Simulation summary

BiAsS3 (space group P-3m1) / r2SCAN+rVV10 / cell volume V (10 atoms): 234.9 Å³
ZnAuPS4 (space group I-4) / r2SCAN+rVV10 / cell volume V: 296.4 Å³ / number of atoms in the cell: 14
AcFeO6I (space group P312) / SevenNet-0 (machine-learned potential) / cell volume V (Z = 1): 137.9 Å³ / volume per atom: 15.32 Å³
Mn8AgO13 (space group R-3) / PBE+U / cell volume V (hexagonal axes): 757.0 Å³ / number of atoms in the cell: 66
Ni4N3 (space group I4/mmm) / PBEsol / cell volume V (Z = 2): 118.5 Å³
CoCu3Al6 (space group P-3m1) / r2SCAN / cell volume V: 283.2 Å³ / number of formula units Z: 2
Mg3MnFe4Mo4O16 (space group P2) / r2SCAN+U / cell volume V: 316.1 Å³ / number of atoms in the cell: 28
Ba2Cu3 (space group R-3m) / PBEsol / cell volume V (hexagonal axes): 407.4 Å³ / number of formula units Z: 3
PbSrTi2O6 (space group Amm2) / MACE-MPA-0 (machine-learned potential) / cell volume V (20 atoms): 279.4 Å³ / volume per atom: 13.97 Å³
NaCuZrSe3 (space group Pnma) / r2SCAN / cell volume V (24 atoms): 540.5 Å³
calcium metaniobate (CaNb2O6) (space group C2/m) / PET-OMat-S+D3(BJ) (machine-learned potential) / cell volume V: 252.9 Å³ / number of atoms in the cell: 18
zincblende SiGe / PET-MAD-S 1.6 (machine-learned potential) / cell volume V: 171.3 Å³ / number of formula units Z: 4
RuFeP4 (space group P2/m) / r2SCAN / cell volume V (6 atoms): 81.62 Å³ / volume per atom: 13.60 Å³
Pa3As4 (space group I-43d) / PBE / cell volume V (Z = 4): 628.9 Å³
scheelite-type SrMoO4 (space group I41/a) / rev-vdW-DF2 / cell volume V (24 atoms): 351.8 Å³
Ga2TeSe4 (space group I4/m) / r2SCAN+rVV10 / cell volume V (Z = 2): 360.9 Å³